DFT results

Within r2SCAN+rVV10, As₂OSSr₅ (#123) is found to have a single-crystal elastic constant C11 of 111 GPa, a single-crystal elastic constant C12 of 17.0 GPa, a single-crystal elastic constant C13 of 24.0 GPa, a single-crystal elastic constant C33 of 106 GPa, a single-crystal elastic constant C44 of 29.3 GPa and a single-crystal elastic constant C66 of 29.1 GPa.
Mg₅Pt₄Sn (#123) was studied in DFT-r2SCAN, where its shortest Mg–Pt bond length equals 2.70 Å and its distance between nearest tin atoms equals 3.02 Å.
Heusler MnCo2Sb (Fm-3m) was studied in TM, where its density of states within about 0.2 eV of the Fermi energy equals 0.208 states/eV per atom, its mean carrier speed at the Fermi energy equals 7.688 10⁵ m/s, its degree of spin polarisation around EF equals 99.65 % and its maximum spin magnetic moment on a single atom equals 3.469 Bohr magnetons.
Be₂H₆Ru (#225) was studied in BLYP, where its lowest zone-centre optic mode frequency (negative when imaginary) equals -794.3 1/cm, its average ε∞ equals 7.117, its isotropically averaged refractive index n(λ → ∞) equals 2.668 and its extraordinary minus ordinary refractive index equals 0.000.
AgBPt₂ (#160) was studied in DFT-r2SCAN, where its ρ_calc equals 14.70 g/cc, its ⟨dNN⟩ equals 2.328 Å, its unit-cell edge length a equals 3.121 Å, its unit-cell parameter c equals 20.45 Å and its Pt-site bond length averaged over the 3 nearest neighbours equals 2.148 Å.
Within r2SCAN with spin–orbit coupling, B₄CrTi₃ (#6) is found to have a spin part of the magnetisation of 0.08 T.
Within r2SCAN+rVV10, a-SiNH (atomic ratio Si:N:H = 48:23:29, 2.464 g/cm3) (remark: a learned potential made the glass; this method failed its lab check; its conductivities tend to be low) is found to have a κAF at 100 K of 0.384 W/mK, a κAF at 150 K of 0.539 W/mK, a κAF at 200 K of 0.643 W/mK, a κAF at 250 K of 0.715 W/mK, a κAF at 400 K of 0.833 W/mK and a κAF at 500 K of 0.873 W/mK.
Within DFT-r2SCAN, Ba₂Sn₇Zn (#115) is found to have an electronic DOS at the Fermi energy of 0.39 per eV per atom.
tetragonal HfSiS (001) on a tetragonal AgGaS₂ (103) substrate was studied in r2SCAN+rVV10 (remark: this method failed a lab check: work of separation), where its W_sep equals 0.37 J/m².
Within DFT-HSE06, O₆Pb₂SrTi (#216) is found to have an average volume per atom of 13.4 Å3/atom.
Within r2SCAN+rVV10 with HSE06 band edges, a F(Te) center in BeCd₃Te₄ (#215) (in the growth limit that most favours this defect) is found to have a defect formation energy E^f for a mid-gap Fermi level of 1.95 eV.
Within r2SCAN+U, CrO₅SrV (#15) is found to have a formation energy relative to the convex hull of 76 meV per atom and a ρ_calc of 4.37 g/cc.
Within DFT-HSE06, a (010) slab of C₈H₁₀K₂N₂Zn (#15) (outermost layer 2 H, subsurface a half layer of H and 2 C, from the bulk band edges) is found to have a surface ionization potential of 6.26 eV.
Within optB88-vdW, BaO₄SrZn₂ (#38) (remark: doubtful: the cell and its end members may not have kept one structure) is found to have a mixing enthalpy with respect to Cmcm BaZnO₂ and Cmcm SrZnO₂ of 9.082 meV per atom.
Within r2SCAN+rVV10, body-centered tetragonal In (001) on a δ-NbN (100) substrate is found to have a W_sep of 1.15 J/m², a shortest distance across the interface of 2.51 Å and a contact potential difference Φ(In) − Φ(NbN) of 0.892 eV.
Within r2SCAN+rVV10, C₁₀H₁₁Cl₅N₂Re (#11) is found to have an average Bader volume per N atom of 11.9 Å^3, an average Bader volume per H atom of 5.7 Å^3, an average Bader volume per Re atom of 13.1 Å^3, an average Bader volume per C atom of 10.9 Å^3 and an average Bader volume per Cl atom of 30.3 Å^3.